cubic CdSe (Fm-3m), (001) plane strained biaxially by -2%
functional: AM05
near-Fermi-level density of states (DOS, window half-width ≈ 0.2 eV): 0.248 states/eV per atom
average Fermi velocity: 4.362 10⁵ m/s

orthorhombic AsP3Pd2Sr (Imm2), (010) in-plane biaxial strain of +1.6%, no out-of-plane cell relaxation
functional: DFT-LDA
near-Fermi-level density of states (DOS, window half-width ≈ 0.2 eV): 0.218 states/eV per atom
strain energy per atom: 7.056 meV per atom
average of the two in-plane principal stresses (tension taken as positive): 3.419 GPa

NbMnFe (Imma), +2% uniaxial strain along [100]
functional: GGA-PBEsol
near-Fermi-level density of states (DOS, window half-width ≈ 0.2 eV): 1.307 states/eV per atom
strain energy per atom: 4.492 meV per atom
uniaxial stress (+ tensile, − compressive): 5.850 GPa

hexagonal Re3Se2Te4 (P-6m2)
functional: DFT-LDA
near-Fermi-level density of states (DOS, window half-width ≈ 0.2 eV): 1.079 states/eV per atom
largest on-site spin moment: 0.001 Bohr magnetons

tetragonal Al2Co4NbTa (P4/mmm)
functional: OFR2
near-Fermi-level density of states (DOS, window half-width ≈ 0.2 eV): 0.238 states/eV per atom
spin polarization P close to the Fermi level: 99.93 %
largest on-site spin moment: 1.050 Bohr magnetons

cubic AgPd2Zn (Fm-3m), initial structure: I4/mmm
functional: optB88-vdW
near-Fermi-level density of states (DOS, window half-width ≈ 0.2 eV): 0.218 states/eV per atom
average Fermi velocity: 8.596 10⁵ m/s
relative energy E_rel (reference: Fm-3m structure): 0.27 meV per atom

tetragonal Ge2NiRuSr (I-4m2)
functional: HSE06 hybrid DFT
near-Fermi-level density of states (DOS, window half-width ≈ 0.2 eV): 0.234 states/eV per atom
polycrystalline shear modulus in the Voigt-Reuss-Hill approximation: 59.92 GPa
VRH Young's modulus: 145.2 GPa
elastic stiffness c11: 192.9 GPa
elastic stiffness c12: 62.69 GPa
elastic stiffness c13: 53.54 GPa

tetragonal Cu3RhSc4 (P4/mmm)
functional: PBEsol+SOC
near-Fermi-level density of states (DOS, window half-width ≈ 0.2 eV): 0.758 states/eV per atom

rhombohedral Se2Ta (R-3m), -1.5% [11-20] uniaxial strain
functional: r2SCAN+D3(BJ)
near-Fermi-level density of states (DOS, window half-width ≈ 0.2 eV): 0.516 states/eV per atom
average Fermi velocity: 5.184 10⁵ m/s
strain energy per atom: 2.138 meV per atom
uniaxial stress (+ tensile, − compressive): -2.101 GPa

Ga4NP2Sb (P3m1), +2% uniaxial strain along [1-100]
functional: vdW-DF2
near-Fermi-level density of states (DOS, window half-width ≈ 0.2 eV): 0.109 states/eV per atom

BaRh2GeAs (I4mm), +1.5% biaxial strain in the (001) plane
functional: r2SCAN meta-GGA
near-Fermi-level density of states (DOS, window half-width ≈ 0.2 eV): 0.480 states/eV per atom
strain energy per atom: 4.892 meV per atom
average of the two in-plane principal stresses (tension taken as positive): 2.227 GPa

orthorhombic Al5Cu3 (Fmm2)
functional: DFT-LDA
near-Fermi-level density of states (DOS, window half-width ≈ 0.2 eV): 0.324 states/eV per atom